Simulation summary

NaY4Cu3W8O32 (C2) was studied in HSE06, where its volume of the conventional unit cell (Z = 2) equals 1201 Å³.
Within rev-vdW-DF2, MgCu2ZnO4 (Pmm2) is found to have a volume of the conventional unit cell of 88.16 Å³, a number of formula units Z of 1 and a volume per atom of 11.02 Å³.
HfCl$_{3}$Br (Pmn2$_{1}$) was studied in MACE-MPA-0+D3(BJ) (machine-learned potential), where its volume of the conventional unit cell equals 346.1 Å³ and its number of formula units Z equals 2.
Sr2Bi2O2Se3 (C2/m) was studied in PBEsol, where its volume of the conventional unit cell (Z = 2) equals 431.1 Å³ and its volume per atom equals 23.95 Å³.
Na$_{5}$AgSi$_{2}$S$_{7}$ (C2/c) was studied in r²SCAN, where its volume of the conventional unit cell (Z = 4) equals 1303 Å³.
Within r²SCAN, BeGeN$_{2}$ (P-42c) is found to have a volume of the conventional unit cell (16 atoms) of 147.2 Å³ and a volume per atom of 9.200 Å³.
Cu$_{2}$HgSiSe$_{2}$S$_{2}$ (C2) was studied in r²SCAN, where its volume of the conventional unit cell equals 331.8 Å³ and its number of formula units Z equals 2.
CaAg$_{2}$Zn$_{10}$ (Fmmm) was studied in r²SCAN, where its volume of the conventional unit cell equals 842.9 Å³, its number of formula units Z equals 4 and its volume per atom equals 16.21 Å³.
Ba$_{2}$In$_{3}$PaTe$_{6}$ (C2/m) was studied in r²SCAN+rVV10, where its volume of the conventional unit cell (24 atoms) equals 915.1 Å³.
Mn$_{2}$GeO$_{4}$ (Pnma) was studied in r²SCAN+U, where its volume of the conventional unit cell equals 342.4 Å³ and its number of atoms in the cell equals 28.
KLaTi$_{2}$O$_{6}$ (P4/mmm) was studied in BLYP, where its volume of the conventional unit cell (10 atoms) equals 126.3 Å³.
frankdicksonite (BaF$_{2}$) was studied in PBEsol, where its volume of the conventional unit cell equals 234.2 Å³ and its number of formula units Z equals 4.